Crystal & Symmetry & Method & Orbital-resolved DOS at EF for Ba 5d (eV⁻¹ per Ba atom) & Orbital-resolved DOS at EF for Ge 4s (eV⁻¹ per Ge atom) & Orbital-resolved DOS at EF for Ge 4p (eV⁻¹ per Ge atom) & Orbital-resolved DOS at EF for N 2p (eV⁻¹ per N atom) \\
\hline
orthorhombic Ba7Ge3N2 & Cmmm, No. 65 & r2SCAN & 0.085 & 0.023 & 0.33 & 0.035 \\